DFT results

With r2SCAN, we obtain for Ni₃Pt₂Ti₃ [Pmmm, no. 47] a ΔE_hull of 83 meV atom⁻¹, an atomisation energy per atom of 5.57 eV per atom, a DOS at the Fermi level of 0.61 per eV per atom, a Sommerfeld constant without mass enhancement of 11.52 mJ/(mol K²), a mass per unit volume of 10.88 g/cm3 and a formation enthalpy with spin-orbit coupling of -0.650 eV per atom.
With r2SCAN, we obtain for AgCo₅Y₁₂ [Immm, no. 71] a ΔE_hull of 11 meV atom⁻¹, an atomisation energy per atom of 4.31 eV per atom, a DOS at the Fermi level of 0.70 per eV per atom, a Sommerfeld constant without mass enhancement of 29.5 mJ/(mol K²) and a mass per unit volume of 5.51 g/cm3.
With PET-MAD, harmonic, on a structure that the potential relaxed and DFT didn't, we obtain for Mg₃O₅Sr₂ [Pmmn, no. 59] an edge ratio ν_high/ν_low of the lowest-lying vibrational band gap predicted by an ML potential (1 for a gapless spectrum) of 1, a zero-point energy from a machine-learned potential of 61.7 meV atom⁻¹ and a S_vib (298 K, MLIP) of 195 J/(mol K).
Calculations on Bi₃SeTe₂ [P-3m1, no. 164] with r2SCAN+rVV10 yield a ΔE_hull of 26 meV atom⁻¹, an atomisation energy per atom of 2.82 eV per atom, a DOS at the Fermi level of 0.019 per eV per atom, a Sommerfeld constant without mass enhancement of 0.24 mJ/(mol K²), a mass per unit volume of 8.01 g/cm3 and a formation enthalpy with spin-orbit coupling of -0.201 eV per atom.
With r2SCAN, we obtain for PdTi₂Zn₅ [I4/mmm, no. 139] a ΔE_hull of 45 meV atom⁻¹, an atomisation energy per atom of 2.93 eV per atom, a DOS at the Fermi level of 0.34 per eV per atom, a Sommerfeld constant without mass enhancement of 6.48 mJ/(mol K²) and a mass per unit volume of 7.52 g/cm3.
With r2SCAN, we obtain for C₂Eu [C2/c, no. 15] a ΔE_hull of 44 meV atom⁻¹, an atomisation energy per atom of 5.99 eV per atom, a DOS at the Fermi level of 0.63 per eV per atom, a Sommerfeld constant without mass enhancement of 4.44 mJ/(mol K²) and a mass per unit volume of 5.76 g/cm3.
Calculations on SrNi2Ge2 [I4/mmm] with r2SCAN yield a Cv (T = 50 K) of 42.0 J/(mol K), a Cv (T = 100 K) of 83.5 J/(mol K), a Cv (T = 200 K) of 111.0 J/(mol K), a Cv (T = 298 K) of 118.5 J/(mol K), a Cv (T = 600 K) of 123.0 J/(mol K) and a Cv (T = 1000 K) of 124.0 J/(mol K).
Calculations on Ag2SbTe [Amm2] with r2SCAN yield a ΔE_hull of 139 meV atom⁻¹, an atomisation energy per atom of 2.58 eV per atom, a DOS at the Fermi level of 0.34 per eV per atom, a Sommerfeld constant without mass enhancement of 3.20 mJ/(mol K²), a mass per unit volume of 8.05 g/cm3 and a formation enthalpy with spin-orbit coupling of 0.063 eV per atom.
Calculations on Te₀.₆₄Ge₀.₂₁In₀.₁₅ glass with r2SCAN+rVV10 (remark: a learned potential made the glass) yield a S_vib(300 K) of 5.75 k_B per atom and a zero-point energy of 19.3 meV atom⁻¹.
With r2SCAN, we obtain for AlSiSrZn₂ [Imm2, no. 44] a ΔE_hull of 0.0 meV atom⁻¹, an atomisation energy per atom of 2.96 eV per atom, a DOS at the Fermi level of 0.22 per eV per atom, a Sommerfeld constant without mass enhancement of 2.60 mJ/(mol K²) and a mass per unit volume of 4.65 g/cm3.
Calculations on the Cu₂Sb IMC with r2SCAN yield a relative formation volume of -11.1 %, a formation energy relative to the pure elements of 8.58 kJ/mol and an energy above competing phases of 8.7 kJ/mol.
With r2SCAN, we obtain for BaMg2Zn [R3m] a ΔE_hull of 64 meV atom⁻¹, an atomisation energy per atom of 1.81 eV per atom, a DOS at the Fermi level of 0.62 per eV per atom, a Sommerfeld constant without mass enhancement of 5.80 mJ/(mol K²) and a mass per unit volume of 3.33 g/cm3.
With r2SCAN+rVV10, we obtain for Ba2PtBi5 [I4mm] a ΔE_hull of 129 meV atom⁻¹, an atomisation energy per atom of 3.48 eV per atom, a DOS at the Fermi level of 0.38 per eV per atom, a Sommerfeld constant without mass enhancement of 7.12 mJ/(mol K²), a mass per unit volume of 9.19 g/cm3 and a formation enthalpy with spin-orbit coupling of -0.562 eV per atom.
With r2SCAN, we obtain for Ba₄In₃Pt₂ [C2/m, no. 12] a ΔE_hull of 93 meV atom⁻¹, an atomisation energy per atom of 3.62 eV per atom, a DOS at the Fermi level of 0.50 per eV per atom, a Sommerfeld constant without mass enhancement of 10.62 mJ/(mol K²), a mass per unit volume of 7.01 g/cm3 and a formation enthalpy with spin-orbit coupling of -0.636 eV per atom.
With PBEsol+DMFT, we obtain for HgNbRh₂ [Fmmm, no. 69] a Sommerfeld constant of 4.500 mJ/(mol K²).
With PBEsol+DMFT, we obtain for a (100)-oriented surface of LaP₂Rh₂ [P4/nmm, no. 129] (slab thickness = 6.2 Å) a Sommerfeld constant of 6.415 mJ/(mol K²).